First-principles data

Fe3MnNi12 intermetallic [P4/mmm, tetragonal] was studied in r2SCAN, where its elastic modulus C13 equals 161.4 GPa, its elastic modulus C33 equals 291.8 GPa, its elastic modulus C44 equals 149.9 GPa, its largest local spin magnetic moment μ_spin equals 3.662 Bohr magnetons, its Poisson's ratio νH in the Hill approximation equals 0.277 and its longitudinal sound speed in the polycrystalline material equals 6.289 km s⁻¹.
NiMnF6 (nickel manganese fluoride) [R-3, rhombohedral] was studied in r2SCAN+U, where its magnetization M equals 0.62 μB/atom. Experimentally, it has a saturation moment per atom of 0.569 μB (LiSbF6 type, 4.2 K, magnetization vs 1/H).
Within N12, InAl5PAs5 [Pmm2, orthorhombic] (at 4 GPa) is found to have a cell volume per atom of 21.6 A^3/atom.
Ru2GeSi [P4/mmm, tetragonal] was studied in r2SCAN, where its Ru-site Vzz equals 0.51 ×10²¹ V/m², its EFG asymmetry parameter η at the Ru site equals 0.00, its Ru NQCC (absolute value) equals 5.68 MHz, its frequency of the uppermost Ru NQR line equals 1.70 MHz, its Ge-site Vzz equals 0.77 ×10²¹ V/m² and its EFG asymmetry parameter η at the Ge site equals 0.00.